With LAK, we obtain for alpha-Mg₃Sb₂ a cell volume V of 134.3 Å³ and a number of atoms in the cell of 5.

Calculations on hexagonal Ag₂UF₆ (P6̄2m, no. 189) with HISS yield a cell volume V (Z = 1) of 127.1 Å³.

Calculations on RbCd2As2H (I4mm) with r2SCAN yield a cell volume V (Z = 2) of 301.3 Å³ and a volume per atom of 25.11 Å³.

With rSCAN, we obtain for 2H-Au a cell volume V (2 atoms) of 35.14 Å³ and a volume per atom of 17.57 Å³.

With LDA, we obtain for rhombohedral Cu₅Sn (R32, no. 155) a cell volume V (hexagonal axes) of 224.8 Å³, a number of atoms in the cell of 18 and a volume per atom of 12.49 Å³.

With r2SCAN, we obtain for RhCo (R-3m) a cell volume V (hexagonal axes) of 75.41 Å³ and a number of formula units Z of 3.

With MACE-MPA-0 (machine-learned potential), we obtain for gamma-Ca₂SiO₄ a cell volume V (Z = 4) of 396.5 Å³.

With PBEsol, we obtain for Ca8N2Sb2TeSe (Amm2) a cell volume V of 690.9 Å³, a number of formula units Z of 2 and a volume per atom of 24.68 Å³.

Calculations on tetragonal YSc₃Pd₄ (P4/mmm, no. 123) with PBEsol yield a cell volume V (8 atoms) of 146.2 Å³.

Calculations on monoclinic NaFe₂TiO₆ (C2, no. 5) with r2SCAN yield a cell volume V of 254.2 Å³ and a number of formula units Z of 2.

With r2SCAN, we obtain for hexagonal Ti₅Ga₃Al (P6₃/mcm, no. 193) a cell volume V of 286.6 Å³, a number of atoms in the cell of 18 and a volume per atom of 15.92 Å³.

Calculations on rhombohedral Dy₂O₃ (R3̄, no. 148) with r2SCAN yield a cell volume V (hexagonal axes, 30 atoms) of 462.0 Å³.

With HSE06, we obtain for orthorhombic In₂GaAlN₄ (Imm2, no. 44) a cell volume V of 211.9 Å³ and a number of formula units Z of 2.

With r2SCAN, we obtain for trigonal Ca₃Al₃Ge₂NbO₁₄ (P321, no. 150) a cell volume V of 281.4 Å³, a number of atoms in the cell of 23 and a volume per atom of 12.24 Å³.

With r2SCAN, we obtain for ScGe5Nb18S36 (P321) a cell volume V of 1185 Å³ and a number of atoms in the cell of 60.

With r2SCAN+rVV10, we obtain for orthorhombic Pt₂Al (Pnma, no. 62) a cell volume V (Z = 4) of 173.4 Å³.

Calculations on ScWOs (Imma) with r2SCAN yield a cell volume V of 208.9 Å³ and a number of formula units Z of 4.

Calculations on trigonal Cd₂ZnSSe₂ (P3m1, no. 156) with PBEsol yield a cell volume V (Z = 1) of 149.8 Å³ and a volume per atom of 24.97 Å³.

Calculations on ScAgZrS4 (Imma) with PBEsol yield a cell volume V of 595.7 Å³ and a number of atoms in the cell of 28.

With vdW-DF-C09, we obtain for hexagonal ordered Ga₀.₅Al₀.₅S (P6̄m2, no. 187) a cell volume V (8 atoms) of 170.7 Å³.

With HSE06, we obtain for β-Mg₃As₂ (P3̄m1, no. 164) a cell volume V (Z = 1) of 105.9 Å³ and a volume per atom of 21.18 Å³.

Calculations on tetragonal MnCo₃Al₄ (P4/mmm, no. 123) with PBEsol yield a cell volume V of 92.41 Å³, a number of formula units Z of 1 and a volume per atom of 11.55 Å³.

With r2SCAN, we obtain for hexagonal YCo₃B₂ (P6/mmm, no. 191) a cell volume V (6 atoms) of 64.50 Å³.

Calculations on trigonal TiZrVS₆ (P3m1, no. 156) with rev-vdW-DF2 yield a cell volume V of 174.0 Å³ and a number of formula units Z of 1.

Calculations on paraelectric LiTaO₃ with r2SCAN+SOC yield a cell volume V (hexagonal axes) of 318.0 Å³ and a number of formula units Z of 6.

Calculations on rhombohedral CsRb₂Ag₃AsP (R3m, no. 160) with PBEsol yield a cell volume V (hexagonal axes) of 695.5 Å³ and a number of atoms in the cell of 24.

Calculations on hexagonal Al₂NBr (P6̄m2, no. 187) with rVV10 yield a cell volume V of 166.0 Å³, a number of formula units Z of 2 and a volume per atom of 20.75 Å³.

With PBE, we obtain for cubic perovskite SrNbO₃ a cell volume V of 66.90 Å³, a number of atoms in the cell of 5 and a volume per atom of 13.38 Å³.

Calculations on Mn3Al5 (Cmmm) with PBEsol yield a cell volume V (16 atoms) of 214.2 Å³.

Calculations on CsCl-type ScSb with HSEsol yield a cell volume V (2 atoms) of 45.95 Å³.

With r2SCAN, we obtain for CdPb3 (Pm-3m) a cell volume V (Z = 1) of 117.0 Å³.

With r2SCAN+rVV10, we obtain for K3LiPu2S6 (C2/m) a cell volume V of 606.2 Å³ and a number of formula units Z of 2.